* Tm2TbCs3Te6 (C2/m): r2SCAN+rVV10 volume 38.2 Å³ per atom
* Zn4CaSe4Te (Imm2): r2SCAN meta-GGA volume 26.1 Å³ per atom